compound  symmetry  theory  remark  result
tetragonal Sc2Zn2AsSbO2  P4mm  r²SCAN+rVV10  -  volume of the conventional unit cell (8 atoms) 131.1 Å³; volume per atom 16.39 Å³
ScAlO3  R3c  rigid-ion Morse (force field)  -  volume of the conventional unit cell (hexagonal axes) 301.2 Å³; number of formula units Z 6; volume per atom 10.04 Å³
orthorhombic MnGa2F6  Pnma  r²SCAN+U  -  volume of the conventional unit cell 523.1 Å³; number of formula units Z 4; volume per atom 14.53 Å³
Na2TiO3  C2/c  SevenNet-l3i5 (machine-learned potential)  -  volume of the conventional unit cell (24 atoms) 329.4 Å³
Ni2Cl5F3  Cm  hybrid DFT (HSE06)  not the ground state; doubtful  volume of the conventional unit cell (Z = 2) 476.9 Å³
orthorhombic Ba5Se4Te  Immm  PET-OMat-S+D3(BJ) (machine-learned potential)  -  volume of the conventional unit cell 748.2 Å³; number of formula units Z 2
K2TeSe3  Cc  MACE-MPA-0 (machine-learned potential)  -  volume of the conventional unit cell 875.8 Å³; number of formula units Z 4; volume per atom 36.49 Å³
tetragonal Cu3InSe4  I-42m  SevenNet-0 (machine-learned potential)  -  volume of the conventional unit cell 370.5 Å³; number of atoms in the cell 16
MnFe2Al2In  I4/mmm  MACE-MPA-0 (machine-learned potential)  doubtful: it relaxed to a cell whose proportions differ from the given one's by over 8%  volume of the conventional unit cell (Z = 4) 336.0 Å³
monoclinic Mo3O4(OH)2  P21/c  r²SCAN+U  -  volume of the conventional unit cell (22 atoms) 222.0 Å³
GaB4As3P2  R3m  PET-OMat-S (machine-learned potential)  -  volume of the conventional unit cell (hexagonal axes, Z = 3) 437.5 Å³
SrNiPt3S5O3  Cm  DFT (r2SCAN)  -  volume of the conventional unit cell 520.7 Å³; number of formula units Z 2
orthorhombic CClN  Imm2  rev-vdW-DF2  -  volume of the conventional unit cell 127.4 Å³; number of atoms in the cell 6; volume per atom 21.24 Å³
cubic Sc6Hf2N7  Fm-3m  DFT (r2SCAN)  -  volume of the conventional unit cell 731.4 Å³; number of atoms in the cell 60
tetragonal Ag2GaAlTe4  I-4  DFT (r2SCAN)  -  volume of the conventional unit cell 491.5 Å³; number of formula units Z 2
MgZn3S2Te2  Pmm2  hybrid DFT (HSE06)  -  volume of the conventional unit cell 200.1 Å³; number of formula units Z 1